Formula  Space group  Case  Theory  r2SCAN-calculated oxygen adsorption energy ΔE_O [eV]  r2SCAN-calculated carbon adsorption energy ΔE_C [eV]  Carbon adsorption energy minus oxygen adsorption energy with the r2SCAN meta-GGA functional [eV]
CoNi  R-3m, No. 166  (0001)-oriented surface  DFT (r2SCAN)  -0.39  2.29  2.682